Simulation summary

| Compound | Space group | Case | Theory | Remark | Result |
|---|---|---|---|---|---|
| ordered La2Ni2GeAs0.5P0.5 | #44 | ε_[010] = +2.4%, uniaxial | vdW-DF3-opt1 | - | DOS within ~0.4 eV of E_F 0.743 states/eV per atom |
| HfCu2Al | P63/mmc | Ge substituting for Al, 1 in 8 | vdW-DF3-opt1 | - | DOS within ~0.4 eV of E_F 0.355 states/eV per atom |
| Ir3 Ni4 | #139 | - | r2SCAN meta-GGA | - | DOS within ~0.4 eV of E_F 1.417 states/eV per atom |
| BaMgZnGa2 | C2 | - | vdW-DF-cx | - | DOS within ~0.4 eV of E_F 0.454 states/eV per atom |
| C1 Ge3 Si4 | #8 | - | r2SCAN meta-GGA | - | DOS within ~0.4 eV of E_F 0.073 states/eV per atom; modulus of rigidity (Hill average) 70.53 GPa; VRH-averaged elastic modulus E 170.9 GPa; isotropic Poisson ratio (VRH) 0.212; H_V (empirical estimate) 10.65 GPa; polycrystalline longitudinal sound velocity 7.037 km/s |
| SrCa3Pt2Pd | R-3m | R-3m order with 50% unlike pairs | r2SCAN+SOC | - | DOS within ~0.4 eV of E_F 0.305 states/eV per atom |
| Cr2 V3 W7 | #71 | +3.6% (100) biaxial strain | HSE06 hybrid DFT | - | DOS within ~0.4 eV of E_F 0.426 states/eV per atom; elastic strain energy 46.77 meV atom⁻¹; average in-plane stress (tensile positive) 13.17 GPa |
| Al5 Fe1 Sc1 | #123 | Ni_Fe defect, 1 of 4 replaced | DFT (PBEsol) | - | DOS within ~0.4 eV of E_F 0.393 states/eV per atom |
| Ca1 Ge3 Mg4 | #123 | - | r2SCAN meta-GGA | - | DOS within ~0.4 eV of E_F 0.155 states/eV per atom |
| Cr1 Mo1 V2 | #65 | - | vdW-DF-C09 | - | DOS within ~0.4 eV of E_F 0.869 states/eV per atom |
| RhPdCuAl | F-43m | neutral Al-on-Rh antisite, 32-atom cell | optB86b-vdW | - | DOS within ~0.4 eV of E_F 0.317 states/eV per atom |
| Co3 Cu5 Pt4 | #156 | ε_[11-20] = -1.5%, uniaxial | DFT (PBEsol) | - | DOS within ~0.4 eV of E_F 0.745 states/eV per atom; spin polarization near the Fermi level -32.91 %; highest spin magnetic moment among all atomic sites 1.832 μ_B; elastic strain energy 2.776 meV atom⁻¹; σ_uniaxial (tensile > 0) -4.843 GPa |
| Ir5 Rh3 | #65 | Pt_Rh defect (next to 10 Ir and 2 Rh), 1 of 12 replaced | optB88-vdW | - | DOS within ~0.4 eV of E_F 1.133 states/eV per atom |
| Sc2AuTl | P4/mmm | - | HSE06 hybrid DFT | - | DOS within ~0.4 eV of E_F 0.514 states/eV per atom |
| hcp Y | #194 | Sc_Y defect, 1 of 36 replaced | HSE06 hybrid DFT | - | DOS within ~0.4 eV of E_F 1.420 states/eV per atom |
| N1 Ti6 | #162 | O_N defect, 1 of 4 replaced | DFT (PBEsol) | - | DOS within ~0.4 eV of E_F 0.945 states/eV per atom |
| C1 Ge6 Si5 | #6 | neutral V_Si defect (site 1 of 5), 72-atom host supercell | DFT-LDA | doubtful: a label or description may not fit the structure that was computed | DOS within ~0.4 eV of E_F 0.130 states/eV per atom |
| Ag1 Pd2 Te4 | #227 | - | SG4 | - | DOS within ~0.4 eV of E_F 0.571 states/eV per atom |
| Co1 Fe3 Ni7 Pt1 | #25 | - | DFT (PBEsol) | - | DOS within ~0.4 eV of E_F 0.844 states/eV per atom; spin polarization near the Fermi level -54.47 %; highest spin magnetic moment among all atomic sites 2.908 μ_B |
| Bi1 Co1 Ga1 In1 La1 | #2 | P-1 site ordering | BEEF-vdW | - | DOS within ~0.4 eV of E_F 0.558 states/eV per atom |
| Co6 Ge6 U1 | #191 | - | rVV10 | - | DOS within ~0.4 eV of E_F 0.972 states/eV per atom; spin polarization near the Fermi level 22.02 %; highest spin magnetic moment among all atomic sites 1.733 μ_B |
| Ba2 Fe1 O6 Ru1 | #139 | - | DFT (PBEsol) | - | DOS within ~0.4 eV of E_F 0.663 states/eV per atom; spin polarization near the Fermi level 24.67 %; highest spin magnetic moment among all atomic sites 3.712 μ_B |
| P1 V1 | #187 | - | WC | doubtful: the average over energy may be far from the value at the Fermi level itself, and can even change the other way | DOS within ~0.4 eV of E_F 0.503 states/eV per atom |
| MAX-phase V2GaC | - | - | BLYP | - | DOS within ~0.4 eV of E_F 0.599 states/eV per atom |
| Ca2 S6 Y3 | #12 | - | OFR2 | doubtful | DOS within ~0.4 eV of E_F 0.250 states/eV per atom |
| ZnSn2 | Fm-3m | Hg substituting for Zn, 1 in 8 | r2SCAN+SOC | doubtful | DOS within ~0.4 eV of E_F 0.321 states/eV per atom |
| NiZnGa | Pmmm | neutral Zn interstitial, 36-atom cell | DFT (PBEsol) | - | DOS within ~0.4 eV of E_F 0.378 states/eV per atom |
| Pb1 Pd1 Se1 | #29 | - | r2SCAN meta-GGA | - | DOS within ~0.4 eV of E_F 0.302 states/eV per atom |
| SnTi2Se6 | R-3 | - | MS-PBEl | - | DOS within ~0.4 eV of E_F 0.257 states/eV per atom |
| Al2 Hf1 Pd3 | #164 | In_Pd defect (next to 7 Al, 1 Hf and 6 Pd), 1 of 18 replaced | r2SCAN+SOC | - | DOS within ~0.4 eV of E_F 0.438 states/eV per atom |
| ordered Ti2BiSb2.5As0.5 | #38 | - | DFT-LDA | - | DOS within ~0.4 eV of E_F 0.477 states/eV per atom |
| PtNi3GeSi3 | R3 | Sb substituting for Ge, 1 in 4 | r2SCAN meta-GGA | doubtful: the average over energy may be far from the value at the Fermi level itself, and can even change the other way | DOS within ~0.4 eV of E_F 0.299 states/eV per atom |